DFT results

r2SCAN meta-GGA predicts that Cd6RhO8 (Fm-3m) has a r2SCAN BTE mean free path Λ_50 at 50% thermal conductivity accumulation at 300 K of 69.3 nm and a four-phonon (4ph) share of scattering among the phonons responsible for heat transport at 300 K from the Peierls–Boltzmann equation in r2SCAN of 10.7 %.